Computed values

According to r2SCAN meta-GGA, CsCuMnF₆ (C2/c) has a spin polarisation of a current along its best direction of 0.0 %, a largest altermagnetic splitting of 0.00 eV and a mean altermagnetic splitting of 0.000 eV. According to r2SCAN meta-GGA, RbMn₂AsPo (Cmcm) has a spin polarisation of a current along its best direction of 0.0 %, a largest altermagnetic splitting of 0.00 eV, a mean altermagnetic splitting of 0.000 eV and a lead of the best altermagnetic order over the best other of -75.2 meV per magnetic atom. At the r²SCAN+U+rVV10 level, trirutile-type LiV₂F₆ shows a spin polarisation of a current along its best direction of 0.0 %, a largest altermagnetic splitting of 0.00 eV, a mean altermagnetic splitting of 0.000 eV and a lead of the best altermagnetic order over the best other of -45.6 meV per magnetic atom. According to r²SCAN+rVV10, KOs₂O₆ (I4₁22) has a spin polarisation of a current along its best direction of 0.0 %, a largest altermagnetic splitting of 0.00 eV, a mean altermagnetic splitting of 0.000 eV and a lead of the best altermagnetic order over the best other of -2.2 meV per magnetic atom. At the r²SCAN+rVV10 level, CuSO₄·H₂O (C2/c) shows a spin polarisation of a current along its best direction of 0.0 %, a largest altermagnetic splitting of 0.00 eV, a mean altermagnetic splitting of 0.000 eV and a lead of the best altermagnetic order over the best other of -0.9 meV per magnetic atom. According to r²SCAN+U, LiCrGeO₄ (Cmcm) has a spin polarisation of a current along its best direction of 0.0 %, a largest altermagnetic splitting of 0.00 eV, a mean altermagnetic splitting of 0.000 eV and a lead of the best altermagnetic order over the best other of -0.9 meV per magnetic atom. At the r²SCAN+U level, Fe₂TiO₅ (C2/c) shows a spin polarisation of a current along its best direction of 0.0 %, a largest altermagnetic splitting of 0.00 eV, a mean altermagnetic splitting of 0.000 eV and a lead of the best altermagnetic order over the best other of -18.4 meV per magnetic atom. At the r²SCAN+U+rVV10 level, Cs2AgFeCl6 (Fm-3m) shows a spin polarisation of a current along its best direction of 0.0 %, a largest altermagnetic splitting of 0.00 eV and a mean altermagnetic splitting of 0.000 eV. At the r²SCAN+U level, γ-MnO(OH) (P2₁/c) shows a spin polarisation of a current along its best direction of 0.0 %, a largest altermagnetic splitting of 0.00 eV, a mean altermagnetic splitting of 0.000 eV and a lead of the best altermagnetic order over the best other of -43.3 meV per magnetic atom. According to r2SCAN meta-GGA, Rb2Co3S4 (Ibam) has a spin polarisation of a current along its best direction of 0.0 %, a largest altermagnetic splitting of 0.00 eV and a mean altermagnetic splitting of 0.000 eV. According to r²SCAN+U, Li₂CrCl₄ (Fdd2) has a spin polarisation of a current along its best direction of 0.0 %, a largest altermagnetic splitting of 0.00 eV, a mean altermagnetic splitting of 0.000 eV and a lead of the best altermagnetic order over the best other of -5.4 meV per magnetic atom. According to r²SCAN+rVV10, CsFeWCl₇ (P4₂/mmc) has a spin polarisation of a current along its best direction of 0.0 %, a largest altermagnetic splitting of 0.00 eV, a mean altermagnetic splitting of 0.000 eV and a lead of the best altermagnetic order over the best other of -3.0 meV per magnetic atom.